Simulation summary

compound & symmetry & system & theory & remark & result & expt. \\
\hline
MnIrCoGe & #216 & - & r²SCAN & - & elastic constant C12 183.6 GPa; elastic constant C44 111.0 GPa; largest spin moment on one atom 3.545 μB; Poisson's ratio (Hill average) 0.337; longitudinal speed of sound in a polycrystal 5.141 km/s; transverse speed of sound in a polycrystal 2.549 km/s & - \\
Ca3Nb4O12F2 & R-3m & - & r²SCAN & has imaginary modes; without LO-TO splitting & highest zone-center phonon 880 cm⁻¹ & - \\
Cd3HgZn2Te6 & Cm & - & Stillinger-Weber (force field) & - & bulk modulus 46 GPa & - \\
AgMn$_{2}$Br$_{6}$ & #162 & - & r²SCAN+U+rVV10 & - & volume 26.1 Å³ per atom & - \\
CaAgP$_{3}$O$_{9}$ & #2 & - & r²SCAN & - & elastic constant (C11) 176 GPa; elastic constant (C12) 43.0 GPa; elastic constant (C13) 44.8 GPa; elastic constant (C22) 103 GPa; elastic constant (C23) 45.9 GPa; elastic constant (C33) 88.2 GPa & - \\
HfOsAs & #189 & - & r²SCAN & - & field gradient Vzz (Hf) -11.5 ×10²¹ V/m²; quadrupole coupling size (Hf) 935 MHz; highest NQR line (Hf) 198 MHz & - \\
Os on 3C-SiC(110) & - & - & r²SCAN & - & interface energy 2.98 J/m² & - \\
perovskite SrIrO$_{3}$ & #62 & - & HSE06 & - & hole mass 2.2 m_e; hole mass in the lightest direction 1.9 m_e; hole mass in the heaviest direction 2.4 m_e; hole density of states mass 2.2 m_e; effective density of valence states at 300 K 8.3e+19 per cm³ & - \\
YMnInTe$_{3}$ & #63 & - & r²SCAN+rVV10 & - & field gradient Vzz (In) -2.08 ×10²¹ V/m²; field gradient's asymmetry (In) 0.44; quadrupole coupling size (In) 38.8 MHz; highest NQR line (In) 6.37 MHz & - \\
PrRhIn & #189 & - & r²SCAN & - & plasma energy 3.4 eV; root mean square Fermi speed 0.37 ×10⁶ m/s; coupling weighted logarithmic mean phonon energy 9.6 meV; coupling weighted root mean square phonon energy 11 meV; lambda times mean square phonon energy 81 meV²; phonon energy below which half of lambda lies 11 meV & - \\
YTe$_{2}$ & #129 & - & r²SCAN+rVV10 & - & states at the Fermi level per eV per atom of its element (Y 4d) 0.096; states at the Fermi level per eV per atom of its element (Te 5s) 0.011; states at the Fermi level per eV per atom of its element (Te 5p) 0.17 & - \\
CaAg$_{4}$In$_{2}$ & #166 & - & r²SCAN & - & resistivity times mean free path along worst axis 17.3 ×10⁻¹⁶ Ω m² & - \\
gamma-MgH2 & Pbcn & - & r²SCAN & - & formation energy -0.26 eV per atom & MgH2 (P42/mnm): formation enthalpy = -0.26 eV/atom (298.15 K) \\
ScTa$_{6}$C$_{3}$S$_{6}$ & #12 & - & r²SCAN & - & interband ε2 (3 eV) 9.6; interband ε2 (5 eV) 9.1 & - \\
V$_{2}$CuGa & #123 & - & r²SCAN with spin–orbit coupling & - & magnetic anisotropy constant 0.099 MJ/m³; magnetic anisotropy energy 0.016 meV per magnetic atom & - \\
MnSbSe$_{2}$I & #12 & - & r²SCAN+rVV10 & - & elastic constant (C11) 57.1 GPa; elastic constant (C12) 29.9 GPa; elastic constant (C13) 16.2 GPa; elastic constant (C22) 83.7 GPa; elastic constant (C23) 23.0 GPa; elastic constant (C33) 53.9 GPa & - \\
Cs$_{2}$Cu$_{3}$SnF$_{12}$ & #166 & - & r²SCAN shifted to the HSE06 gap & - & refractive index at 589 nm (across c) 1.50; refractive index at 589 nm (along c) 1.44 & - \\
BaSnS$_{3}$ & #14 & (11$\bar{1}$) surface & r²SCAN+rVV10 & - & surface energy 0.51 J/m² & - \\
L12 Ni$_{3}$Sn & - & - & r²SCAN & - & plasma frequency 1.74 eV; rms Fermi velocity 1.55 ×10⁵ m/s; resistivity times mean free path 30.3 ×10⁻¹⁶ Ω m² & - \\
C$_{5}$H$_{10}$CuO$_{6}$ & #4 & - & r²SCAN+rVV10 & - & hole mass within layers 3.1 m_e; hole density of states mass 7.7 m_e; effective density of valence states at 300 K 5.3e+20 per cm³; distance to the next valence band of its spin 0.00 eV; distance to the valence top of the other spin 0.22 eV & - \\
Nb2Mn & I4/mmm & - & PET-OMat-S (machine-learned potential) & - & lowest optical phonon at the zone centre (negative if imaginary) 180.5 cm⁻¹ & - \\
Cd$_{2}$GeBr$_{6}$ & #162 & - & r²SCAN+rVV10 shifted to the HSE06 gap & - & refractive index at long wavelengths 2.15; electronic permittivity 4.63; refractive index at 589 nm 2.24; birefringence at long wavelengths 0.054; birefringence at 589 nm 0.063; Abbe number 17 & - \\
Rh$_{2}$PdPtIn$_{2}$Sb$_{2}$ & #6 & - & r²SCAN+rVV10 & - & density 10.86 g/cm³; energy above competing phases 65 meV/atom; cohesive energy 4.64 eV/atom; states at Fermi level 0.36 per eV per atom & - \\
NiCr2V3(PO4)6 & P1 & - & r²SCAN+U & - & bulk over shear modulus 2.67; longitudinal sound speed 8.20 km/s; transverse sound speed 4.10 km/s; mean sound speed 4.60 km/s; Debye temperature 604 K; minimum lattice thermal conductivity 1.8 W/(m K) & - \\